Computed values

| Crystal | Space group | Functional | Result |
|---|---|---|---|
| monoclinic LaY5Te6 | C2/m | r²SCAN+rVV10 | energy above the convex hull 32 meV atom⁻¹; E_coh per atom 5.00 eV/atom; density of states at the Fermi level 0.56 per eV per atom; band-structure Sommerfeld coefficient γ_band 15.7 mJ/(mol K²); density ρ 6.29 g/cc; formation energy E_f calculated with spin–orbit coupling (SOC) -1.581 eV/atom |
| hexagonal La2Pd2SiAs | P-6m2 | r2SCAN | energy above the convex hull 68 meV atom⁻¹; E_coh per atom 5.11 eV/atom; density of states at the Fermi level 0.41 per eV per atom; band-structure Sommerfeld coefficient γ_band 5.88 mJ/(mol K²); density ρ 7.28 g/cc |
| TaNiRu | Cm | r2SCAN | energy above the convex hull 73 meV atom⁻¹; E_coh per atom 6.61 eV/atom; density of states at the Fermi level 0.62 per eV per atom; band-structure Sommerfeld coefficient γ_band 4.41 mJ/(mol K²); density ρ 13.5 g/cc; formation energy E_f calculated with spin–orbit coupling (SOC) -0.310 eV/atom |
| monoclinic AuSe2 | P21/m | r2SCAN | energy above the convex hull 30 meV atom⁻¹; E_coh per atom 2.88 eV/atom; density of states at the Fermi level 0.04 per eV per atom; band-structure Sommerfeld coefficient γ_band 0.30 mJ/(mol K²); density ρ 8.18 g/cc; formation energy E_f calculated with spin–orbit coupling (SOC) -0.057 eV/atom |
| orthorhombic Sr3Cu3Zn2 | Cmcm | r2SCAN | energy above the convex hull 50 meV atom⁻¹; E_coh per atom 2.60 eV/atom; density of states at the Fermi level 0.56 per eV per atom; band-structure Sommerfeld coefficient γ_band 10.48 mJ/(mol K²); density ρ 4.88 g/cc |
| Sc2RuGe | P4/mmm | r2SCAN | energy above the convex hull 88 meV atom⁻¹; E_coh per atom 5.27 eV/atom; density of states at the Fermi level 0.31 per eV per atom; band-structure Sommerfeld coefficient γ_band 2.88 mJ/(mol K²); density ρ 6.27 g/cc |
| trigonal ordered HgSe0.5S0.5 | P3m1 | r²SCAN+rVV10 | energy above the convex hull 43 meV atom⁻¹; E_coh per atom 2.02 eV/atom; density of states at the Fermi level 0.008 per eV per atom; band-structure Sommerfeld coefficient γ_band 0.036 mJ/(mol K²); density ρ 7.79 g/cc; formation energy E_f calculated with spin–orbit coupling (SOC) -0.216 eV/atom |
| monoclinic La4RuZn2 | C2/m | r2SCAN | energy above the convex hull 50 meV atom⁻¹; E_coh per atom 3.85 eV/atom; density of states at the Fermi level 1.03 per eV per atom; band-structure Sommerfeld coefficient γ_band 17.01 mJ/(mol K²); density ρ 6.68 g/cc |